| formula | space group | functional | result |
|---|---|---|---|
| In4KCl5 | Immm | DFT-HSE06 | unit cell volume 667.4 Å³; number of atoms in the cell 20 |
| W3ScB4 | Pmm2 | DFT-r2SCAN | unit cell volume (Z = 1) 86.16 Å³; volume per atom 10.77 Å³ |
| Cd2HgZn2Se3S2 | Cm | DFT-PBE | unit cell volume 515.2 Å³; number of formula units Z 2 |
| Co3IrSc11 | Fm-3m | DFT-PBE | cell volume V (Z = 8) 2326 Å³ |
| Hf4Si3Ge | Cmmm | PET-OMAD-S (machine-learned potential) | cell volume 279.5 Å³; number of formula units Z 2 |
| Hg2Na3 | P4/mbm | PET-OMAD-S (machine-learned potential) | volume of the conventional unit cell 276.4 Å³; number of atoms in the cell 10; volume per atom 27.64 Å³ |
| ZnRbP | P6_3/mmc | DFT-HSE06 | volume of the conventional unit cell 159.5 Å³; number of formula units Z 2; volume per atom 26.59 Å³ |
| Zn5BeSe2Te4 | P3m1 | DFT-PBEsol | volume of the conventional unit cell 300.0 Å³; number of atoms in the cell 12; volume per atom 25.00 Å³ |